First-principles data

monoclinic Mg2NbN3 (C2/c, #15) | DD-r2SCANH with spin-orbit coupling | minimum direct energy gap less the fundamental gap with the dielectric-dependent hybrid DD-r²SCANH: 0.70 eV